DFT results

[r²SCAN] LaCrAl₄ in Pmma: La-site V_zz = -2.44 ×10²¹ V/m², asymmetry parameter of the electric field gradient at La = 0.42, modulus of the lanthanum nuclear quadrupole coupling e²Qq/h = 12.1 MHz, highest zero-field quadrupole resonance frequency of the La nuclei = 2.56 MHz, Cr-site V_zz = 2.63 ×10²¹ V/m², asymmetry parameter of the electric field gradient at Cr = 0.17